DFT results

trigonal La2Au6Ga [P-3m1]
functional: DFT (r2SCAN)
electronic density of states at the Fermi level N(EF): 0.40 per eV per atom

orthorhombic CsSr2PuO5 [Immm]
functional: r²SCAN+U
mean atomic volume: 18.2 Å^3/atom

MnRuSe2 [P-4m2], sheet, 3 layers
functional: PBEsol+DMFT
computed Eg: 0.00 eV

tetragonal ScRh2Sb [I4/mmm]
functional: DFT (r2SCAN)
first-neighbor distance r(Rh–Sb): 2.80 Å
first-neighbor distance r(Sc–Rh): 2.80 Å

MoTeSe/MoS2 heterobilayer
functional: r²SCAN+rVV10
interlayer binding energy per unit area: 17.6 meV Å⁻²
interlayer separation: 3.44 Å
interface dipole (ID): -0.0177 eV

GdPd2Al3 [P6/mmm]
functional: DFT (r2SCAN)
ρλ product along the least favorable axis: 15.3 ×10⁻¹⁶ Ω m²

Sr2CaPbTe4 [P2/m]
functional: hybrid DFT (HSE06)
mean atomic volume: 35.7 Å^3/atom

ZrCr3Ge2 [P63/mmc]
functional: DFT (r2SCAN)
mean net atomic charge of Zr from Bader analysis: 1.52 e
mean net atomic charge of Cr from Bader analysis: 0.33 e
mean net atomic charge of Ge from Bader analysis: -1.26 e

trigonal Ge2Sb2Te5(0001) covered by tetragonal SrGa4(101)
functional: r²SCAN+rVV10
shortest interatomic distance across the interface: 2.69 Å
dipole-induced potential shift at the interface: -2.14 eV

Bi2FeMoO7 [Cc], (31-1) surface
functional: r²SCAN+rVV10
remark: may be polar
surface energy per unit area: 0.80 J m-2

cubic RbKF2 [Fm-3m]
functional: HSE06+BSE
lowest direct exciton binding energy: 1.376 eV
EX (lowest bright state): 6.946 eV
real part of the complex refractive index at 589 nm with excitonic effects: 1.558

orthorhombic UReB4 [Cmmm], uranium-site niobium (Nb_U), 1 out of 4
functional: DFT (PBEsol)
D(E) averaged from about 0.4 eV below to about 0.4 eV above EF: 0.631 states/eV per atom